Calculated properties

La-Co-Au compound La$_4$CoAu in C2/c
functional: r2SCAN
remark: elastically unstable
elastic constant (C44): 1.8 GPa
elastic constant (C55): 18.7 GPa
elastic constant (C66): -11.2 GPa
elastic constant (C15): 2.5 GPa
elastic constant (C25): -0.6 GPa
elastic constant (C35): -2.1 GPa

Sc-Ni-Bi compound Sc$_5$Ni$_2$Bi in I4/mcm
functional: r2SCAN
elastic constant (C11): 88.5 GPa
elastic constant (C12): 46.6 GPa
elastic constant (C13): 54.6 GPa
elastic constant (C33): 52.2 GPa
elastic constant (C44): 43.3 GPa
elastic constant (C66): 6.6 GPa